Simulation summary

Compound  Space group  Case  Functional  DFT (r2SCAN+rVV10) work of adhesion to the copper (111) surface [J/m2]  r2SCAN+rVV10 wetting ratio with Cu(111)  Interfacial energy γ with the copper (111) surface calculated using r2SCAN+rVV10 [J/m2]
HfTi2N2  Immm  partner: Cu(111), face: (1 0 3)  r2SCAN+rVV10  2.58  0.69  1.36